Calculated properties

scandium titanium oxide (ScTi3O6) (Ia-3) by r²SCAN (remark: the magnetic order is undecided) → total spin moment 2.96 μB/formula unit
Ta2FeOsAl2 intermetallic (Cmcm) by r²SCAN → total magnetic moment per formula unit 0.00 μB
FeCo3 intermetallic (Pmmm) by LDA (remark: another spin order may be lower) → magnetic moment per formula unit 6.72 μB
strontium tantalum nitride (SrTaN2) (R-3m) by GGA-PBE → magnetic moment 0.00 μB/formula unit
Ca2CoIn8 intermetallic (P4/mmm) by r²SCAN → magnetic moment 0.00 μB/formula unit
strontium gadolinium oxide (SrGd2O4) (Pnma) by r²SCAN → magnetic moment per formula unit 0.00 μB
Bh-ordered PtCo by GGA-PBEsol → total spin moment per formula unit 2.20 μB
La2FeScO6 (P4/mmm) by GGA-PBE (remark: doubtful; another spin order may be lower) → magnetic moment 1.75 μB per formula unit
MgSnBi2 intermetallic (P2/m) by r²SCAN+rVV10 → magnetic moment 0.00 μB per formula unit
copper nickel oxide (CuNi2O3) (I4/mmm) by GGA-PBEsol (remark: other calculations of this phase find no net moment) → total spin moment 3.18 μB/formula unit
Sc5In6 intermetallic (Immm) by GGA-PBEsol → total magnetic moment 0.00 μB per formula unit
tantalum ruthenium aluminum silicide (Ta3Ru8Al6Si) (Cmmm) by r²SCAN (remark: the magnetic order is undecided) → magnetic moment 0.63 μB/formula unit
HT-clinoenstatite magnesium metasilicate by r²SCAN+rVV10 → net magnetic moment 0.00 μB/formula unit
strontium indium niobium oxide (Sr3InNb8O16) (P21/m) by r²SCAN → magnetic moment 0.00 μB/formula unit
cesium mercury cobalt chloride (Cs2HgCoCl6) (Fm-3m) by r²SCAN+rVV10 → magnetic moment 0.00 μB/formula unit
B1 cadmium(II) oxide by r²SCAN+rVV10 → net moment per formula unit 0.00 μB
Mo3SnSiN5 (P2/m) by r²SCAN+rVV10 → total magnetic moment 0.00 μB/formula unit
VSn2 intermetallic (P6422) by LDA → total magnetic moment 0.21 μB/formula unit
MnAu2 intermetallic (I4/mmm) by rSCAN → total magnetization per formula unit 4.07 μ_B
Sn2Ag3Ge3As6 (I-43m) by r²SCAN → total magnetic moment per formula unit 0.00 μB
chalcopyrite magnesium germanium phosphide by HSE06 → total spin moment per formula unit 0.00 μB
SrCuIn5 (P4mm) by r²SCAN → total magnetic moment 0.00 μB/formula unit
lutetium iridium bromide (LuIrBr) (P-3m1) by r²SCAN+rVV10 → magnetic moment 0.00 μB per formula unit
WO2ClF (Cc) by r²SCAN+D4 → total magnetic moment 0.00 μB per formula unit